Simulation summary

Compound	Space group	Theory	Result
AlBr3	P21/c	vdW-DF-cx	unit cell volume (16 atoms) 532.0 Å³; volume per atom 33.25 Å³
SmRbGeS₄	P2₁/m	r2SCAN+rVV10	unit cell volume (14 atoms) 366.2 Å³; volume per atom 26.16 Å³
AgCuB₂S₄	I-4	r²SCAN	unit cell volume (16 atoms) 242.4 Å³
ReCuBa₂O₆	Imm2	r²SCAN	unit cell volume 275.0 Å³; number of atoms in the cell 20